Simulation summary

Be16PbSi15As16P16 [P1]
functional: r2SCANh
unit cell volume (Z = 1): 1147 Å³
volume per atom: 17.92 Å³

FeNi3P2 [C2/c]
functional: r2SCAN
unit cell volume (24 atoms): 267.2 Å³
volume per atom: 11.13 Å³

ordered Sn0.125Si0.375Ge0.5 [Fmm2]
functional: AM05
unit cell volume (32 atoms): 742.2 Å³

Ti2Mo5Co [Pmmm]
functional: PBEsol
unit cell volume: 117.4 Å³
number of atoms in the cell: 8
volume per atom: 14.67 Å³

Hf4Au4BiSb3 [Fmm2]
functional: rVV10
unit cell volume: 1181 Å³
number of formula units Z: 4

C6H8N2O2 [P2_1/c]
functional: r2SCAN+D4
unit cell volume (36 atoms): 306.0 Å³

In2CuAu [Amm2]
functional: PBEsol
unit cell volume (Z = 2): 154.0 Å³
volume per atom: 19.25 Å³

Mg2TiGeO6 [R3]
functional: r2SCAN
unit cell volume (hexagonal axes): 298.9 Å³
number of atoms in the cell: 30

InGaSe3 [Cc]
functional: PET-OMat-S (machine-learned potential)
unit cell volume (20 atoms): 572.8 Å³

V4Fe4BiAs3 [P-43m]
functional: SevenNet-l3i5 (machine-learned potential)
unit cell volume (12 atoms): 180.6 Å³
volume per atom: 15.05 Å³

Tb3FeNi2C3 [Cccm]
functional: r2SCAN
unit cell volume: 554.4 Å³
number of atoms in the cell: 36
volume per atom: 15.40 Å³

IrPt2PdSi4 [Pm]
functional: r2SCAN
unit cell volume: 118.3 Å³
number of formula units Z: 1